DFT results

Within BEEF-vdW, on RPBE's structures, the (111) facet of CaAg$_6$O$_8$ (space group Fm$\bar{3}$m) (slab: large) is found to have an OH adsorption energy (BEEF-vdW) of 1.06 eV, an OOH adsorption energy (BEEF-vdW) of 4.01 eV and a ΔE(*OH) − ΔE(*OOH) from DFT with BEEF-vdW of -2.94 eV.